DFT results

crystal	symmetry	theory	remark	result
triclinic Na2Ba2W3O12	No. 1	r²SCAN	-	net moment 0.00 μB/formula unit
orthorhombic SrCaCu4	No. 44	r²SCAN	-	net magnetic moment 0.00 μB per formula unit
rhombohedral Zr3C2O2	No. 166	r²SCAN	-	net magnetisation per formula unit 0.00 μ_B
SrZrCo2	P4/mmm	HSE12s	another spin order may be lower	total magnetic moment per formula unit 2.26 μB